Simulation summary

Q: What does r2SCAN + spin-orbit coupling give for CB electrons in BPS4 (boron thiophosphate) (I222)?
A: The 300 K Seebeck coefficient when doped to 1e+18 carriers per cubic centimeter is -563 μV/K, the 300 K Seebeck coefficient when doped to 1e+19 carriers per cubic centimeter is -366 μV/K, the 300 K Seebeck coefficient when doped to 1e+20 carriers per cubic centimeter is -175 μV/K and the 300 K Seebeck coefficient when doped to 1e+21 carriers per cubic centimeter is -44 μV/K.